Computed values

When hexagonal Zn5Ca (P6/mmm, no. 191) is calculated with r2SCAN, the intrinsic coherence length ξ0 from r²SCAN is 1919 nm, the λL (clean limit, r2SCAN) is 38 nm, the λ⟨ω²⟩ (r2SCAN) is 99 meV² and the logarithmic average phonon frequency ω_log in r2SCAN is 12.9 meV.

When trigonal GaGeAsS (P3m1, no. 156) is calculated with r2SCAN+rVV10, the principal component of the electric field gradient at the sulfur site is -8.42 ×10²¹ V/m², the ηQ(S) is 0.00, the magnitude of the S quadrupole coupling constant is 14.1 MHz and the highest S NQR frequency is 7.07 MHz.

We ran r2SCAN on trigonal BiZrHfP (P-3m1, no. 164) and found that its formation energy from the elements is -1.02 eV/atom.

When cubic RhPSe (P213, no. 198) is calculated with r2SCAN, the nearest-neighbour bond length d(P–Se) is 2.31 Å and the nearest-neighbour bond length d(Rh–P) is 2.37 Å.

When monoclinic W4Gd2O15 (P21/c, no. 14) (at T = 300 K) is calculated with r2SCAN, the median group velocity of heat-carrying phonons is 1.8 km s⁻¹.

We ran r2SCAN + SOC on n-type conduction in monoclinic Y5La11O24 (C2, no. 5) and found that its S (600 K, doping 1e+18 cm⁻³) is -531 uV/K, its S (600 K, doping 1e+19 cm⁻³) is -334 uV/K, its S (600 K, doping 1e+20 cm⁻³) is -153 uV/K and its S (600 K, doping 1e+21 cm⁻³) is -31 uV/K.

When MgNiSn3 (Cmmm) is calculated with r2SCAN, the average net Bader charge per Mg atom is 1.52 e, the average net Bader charge per Ni atom is -0.72 e and the average net Bader charge per Sn atom is -0.27 e.

We ran r2SCAN+rVV10 on Y6BiAs2Se3 (C2/m) and found that its N(EF) is 0.34 per eV per atom.